Task: estimate the r2SCAN result for NaLi₂Sc₅W₁₀Mo₂ (P4mm).
Answer: unit cell volume (20 atoms) 386.4 Å³

Q: What does PBEsol give for MgHg4SeTe4 (Imm2)?
A: The unit cell volume is 661.8 Å³, the number of atoms in the cell is 20 and the volume per atom is 33.09 Å³.

Task: estimate the LDA result for SiSn (P6₃mc).
Answer: unit cell volume 104.8 Å³ and number of formula units Z 2

Task: estimate the r2SCAN result for vacancy-ordered double perovskite cesium chlorostannate.
Answer: unit cell volume (Z = 4) 1146 Å³

Q: What does r2SCAN give for Ti₄RhCu₃ (P4mm)?
A: The unit cell volume (8 atoms) is 114.9 Å³ and the volume per atom is 14.36 Å³.

Q: What does PBEsol give for Sc5In3 (P63/mcm)?
A: The unit cell volume (16 atoms) is 369.2 Å³.

Q: What does optB88-vdW give for body-centered cubic elemental potassium?
A: The unit cell volume (2 atoms) is 144.6 Å³.

Task: estimate the MACE-MPA-0 (machine-learned potential) result for ZrSi₂O₆ (C222).
Answer: unit cell volume 315.0 Å³ and number of formula units Z 2